Computed values

When YHTe (P-6m2, #187) (temperature: 600, doping: 20) is calculated with a constant relaxation time in r²SCAN with spin-orbit coupling, the Seebeck coefficient with 10²⁰ electrons per cm³ at 600 K from the bands alone is -267 μV/K and the Seebeck coefficient with 10²⁰ holes per cm³ at 600 K from the bands alone is 107 μV/K.

We ran a constant relaxation time in r²SCAN with spin-orbit coupling on rutile SnO2 (temperature: 600, doping: 20) and found that its Seebeck coefficient with 10²⁰ electrons per cm³ at 600 K from the bands alone is -65 μV/K and its Seebeck coefficient with 10²⁰ holes per cm³ at 600 K from the bands alone is 253 μV/K.

We ran Boltzmann transport at a constant relaxation time (r²SCAN's bands fitted to HSE06's, with spin-orbit coupling) on Li4CaSb2 (P63/mmc) (temperature: 600, bands: hse06, doping: 20) and found that its Seebeck coefficient with 10²⁰ electrons per cm³ at 600 K from the bands alone is -259 μV/K, its conductivity mass with 10²⁰ electrons per cm³ at 600 K is 0.62 mₑ, its complexity factor with 10²⁰ electrons per cm³ at 600 K is 4.5, its peak power factor with electrons at 600 K for 10 fs is 40.1 μW/(cm K²), its peak power factor with electrons at 600 K for 10 fs along the best axis is 75.1 μW/(cm K²) and its ratio of the best axis's peak power factor with electrons at 600 K to the worst axis's at that doping is 3.3.